CaMgCu10 (Pmmm) by DFT (r2SCAN) -> elastic constant (C11) 210 GPa, elastic constant (C12) 81.7 GPa, elastic constant (C13) 75.6 GPa, elastic constant (C22) 167 GPa, elastic constant (C23) 74.9 GPa, elastic constant (C33) 165 GPa
Au14MnMg (P4/mmm) by DFT (r2SCAN) -> lattice constant a 5.828 Å, lattice constant c 8.178 Å